In2TeO6 (indium tellurate) (space group No. 136) by the study of doping limits (r²SCAN, against HSE06's band edges) -> n-type doping limit below the CBM -1.546 eV, lowest Fermi level attainable by p-type doping, referenced to the VBM 1.28 eV
K5AsS4Br2 (space group No. 38) by r²SCAN+rVV10 -> E_f -1.30 eV atom⁻¹
YFeC2 (space group No. 38) by r2SCAN meta-GGA (remark: metallic, and in good metals electrons carry most of the heat) -> B/G ratio 1.63, longitudinal sound velocity v_L 7.03 km/s, transverse sound velocity 4.09 km/s, mean acoustic wave velocity 4.54 km/s, Debye temperature T_D 583 K, lower limit of lattice thermal conductivity 1.6 W/mK
Y2TeSe2 (space group Immm) by r²SCAN and r²SCAN+rVV10 -> maximum polar LO phonon wavenumber 261 cm-1
Zn3BeTe4 (space group I-42m), Te vacancy by r²SCAN+rVV10 with HSE06 band edges (remark: further charges may be stable) -> trap level E_t − E_v (2+/0) 0.77 eV, trap depth E_c − E_t (2+/0) 2.01 eV, trap level E_t − E_v (0/2-) 1.63 eV, trap depth E_c − E_t (0/2-) 1.15 eV
ScMgPtZn (space group No. 216) by r2SCAN meta-GGA -> N(E_F) with SOC 0.48 per eV per atom, E_coh (SOC) 3.83 eV atom⁻¹
beta-NaVO3 (space group Pnma) by r2SCAN meta-GGA -> electron effective mass m* 5.80 mₑ
MoCuAl4 (space group No. 123), Co on the Cu site (Co_{Cu}), 1 in 4 by PET-OMat-S (machine-learned potential) -> substitution energy E_sub -0.25 eV
MgHfZr4N6 (space group No. 65) by r2SCAN meta-GGA -> incompressibility 251 GPa
chalcopyrite copper gallium ditelluride by r²SCAN+rVV10 -> incompressibility 58 GPa [measured: bulk modulus 44 GPa (chalcopyrite)]
Sr3CrSb2O9 (space group No. 164) by r²SCAN+U -> electric field gradient V_zz at Cr -0.70 ×10²¹ V/m², (V_xx − V_yy)/V_zz at the Cr site 0.00, magnitude of the Cr quadrupole coupling constant 2.53 MHz, maximum chromium nuclear quadrupole resonance (NQR) frequency 1.26 MHz, electric field gradient V_zz at Sb -1.42 ×10²¹ V/m², (V_xx − V_yy)/V_zz at the Sb site 0.00
La2CoCuAu (space group No. 63) by r2SCAN meta-GGA -> mean La Bader volume 24.6 Å3, mean Co Bader volume 19.0 Å3, mean Cu Bader volume 18.4 Å3, mean Au Bader volume 34.3 Å3
RbNa2Bi (space group No. 59) by r²SCAN+rVV10 shifted to the HSE06 gap -> calculated energy difference ΔE (absorption onset minus band gap) 0.26 eV, direct absorption edge (α = 10 μm⁻¹) 1.73 eV, optical absorption coefficient for vertical transitions at a wavelength of 589 nm 23 per μm, photovoltaic efficiency limit of a 0.5 μm film from direct optical transitions 4.8 %
Ga4PAs3 (space group P-4m2), neutral P vacancy, 32-atom cell by DFT-LDA (remark: doubtful) -> net spin magnetic moment per cell 0.268 μ_B, highest spin moment of any atom 0.058 μ_B
HgCu5 (space group Amm2) by r²SCAN+D4+SOC -> density of electronic states g(E) within roughly 0.2 eV on either side of the Fermi level 0.270 states/eV per atom, ΔE relative to P-62m 34.74 meV atom⁻¹
InP (indium monophosphide), complex of Cd on the In site and Zn on the In site (Cd_{In}–Zn_{In}) by HSE06 hybrid DFT (remark: the host may rearrange around Cd_In–Zn_In(0)) -> E_b (isolated defects minus complex) for (Cd_{In}–Zn_{In})^{×} formed from Cd_{In}′ + Zn_{In}′ + 2 h⁺ 0.22 eV
sinoite (disilicon dinitride oxide), complex of N on the O site and O on the N site (N_{O}–O_{N}) by r2SCAN meta-GGA -> metastable trap level E_t − E_v (0/-) 4.94 eV, metastable trap level E_t − E_v (-/2-) 3.77 eV
wurtzite cadmium(II) sulfide (space group No. 186), Cd vacancy (V_{Cd}), in the growth that favours it most by r²SCAN+rVV10 with HSE06 band edges -> defect formation energy with E_F halfway between the VBM and CBM 2.27 eV
alpha-PdBi2 (space group No. 12) by r2SCAN meta-GGA -> optical dielectric constant (real part, 633 nm) -8.3, imaginary permittivity ε″ at 633 nm 28
KBaSnTaO6(100) slab (space group No. 216) by r2SCAN meta-GGA (remark: may be polar) -> surface energy γ 1.25 J m⁻²
In6NSb2PAs2 (space group Cm), +2.4% biaxial strain in the (001) plane by DFT-LDA -> density of electronic states g(E) within roughly 0.4 eV on either side of the Fermi level 0.150 states/eV per atom
Sm2O2(CN2) (space group No. 164), O vacancy (V_{O}), in the growth that favours it most by r²SCAN with HSE06 band edges (remark: further charges may be stable) -> E_form at the VBM (q = -4) 22.36 eV
Cs3Pb4Cl12 (space group No. 204) by r²SCAN+rVV10 -> absorptive part ε_2 of the interband dielectric function averaged from 800 to 2500 nm 0.10
Zn2Sn (space group Cmcm) by r2SCAN meta-GGA -> ω_p 8.20 eV, Fermi-surface rms average of v_F 12.7 ×10⁵ m/s, resistivity–mean free path product (ρλ) 10.0 ×10⁻¹⁶ Ω m², lowest free-carrier plasma energy 7.66 eV, ω_p,max 8.98 eV, product of resistivity and electron mean free path along the most favourable axis 9.04 ×10⁻¹⁶ Ω m²
C11H12N2O3S (space group P-1) by r²SCAN+rVV10 shifted to the HSE06 gap -> index of refraction at 42° to the a-axis for a wavelength of 589 nm 1.76, refractive index for 589 nm light polarised at an angle of 44° to the b-axis 1.79, RI at 589 nm (38° from the c axis) 2.00
CaNb2F11 (space group Ibam) by r2SCAN meta-GGA (remark: has imaginary modes) -> frequency of the most unstable phonon mode -38 cm-1
C11H15N3OS (space group No. 2) by r²SCAN+rVV10 -> occupation n_2p per N atom 3.5, mean energy of the filled nitrogen 2p states measured from the valence band edge -3.94 eV, occupation n_3p per S atom 3.8, mean energy of the filled sulfur 3p states measured from the valence band edge -2.74 eV
rosiaite-type lead metaantimonate by r2SCAN meta-GGA -> modulus of elasticity in shear 47.7 GPa, elastic modulus (E) 124 GPa, Poisson ratio (ν) 0.30, crystallographic density D_x 6.85 g cm⁻³, bulk modulus B 93.7 GPa, universal elastic anisotropy index 1.1
SrCrAsO6 (space group No. 149), at 300 K by r²SCAN+U -> lattice contribution to the thermal conductivity along a within one grain of size 100 nm 4.2 W/mK, intragrain lattice thermal conductivity along b for a grain size of 100 nm 4.2 W/mK, single-grain lattice thermal conductivity κ_l (c axis, 100 nm grain) 2.2 W/mK
ordered Mg0.25Hg0.5Cd0.25Te (space group No. 121) by r2SCAN meta-GGA -> r2SCAN-BTE κ_l ∥ a at 300 K 0.89 W/mK, κ_L along b at 300 K (r2SCAN, phonon BTE) 0.89 W/mK, c-axis lattice thermal conductivity at 300 K from the Boltzmann transport equation with r2SCAN 0.63 W/mK, cutoff MFP giving half of the total lattice thermal conductivity at 300 K by the BTE with the r2SCAN meta-GGA 25.4 nm, directionally averaged lattice thermal conductivity κ_l at 300 K for a monoisotopic composition (Peierls–Boltzmann equation, r2SCAN) 0.81 W/mK, fractional four-phonon contribution to the inverse lifetime of heat-carrying phonons at 300 K from Boltzmann transport theory at the r2SCAN level 34.0 %
Ca2Cu3Mn3Ti2Tc6O24 (space group No. 148) by r²SCAN+U -> cell volume per atom 10.7 Å³ per atom
Bi3ReO8 (space group No. 199) by r2SCAN meta-GGA -> ⟨q_Bader⟩(Bi) 1.97 e, ⟨q_Bader⟩(Re) 2.93 e, ⟨q_Bader⟩(O) -1.10 e